Calculated properties

With r2SCAN+rVV10, we obtain for amorphous Ta74Te26 oxide (remark: a learned potential made the glass) a mass density of 6.93 g/cm^3.

With r2SCAN, we obtain for D019 Ti3In a ρ of 5.97 g/cm^3, an E_hull (compound itself excluded from the hull) of 20 meV per atom and a cohesive energy of 4.29 eV per atom.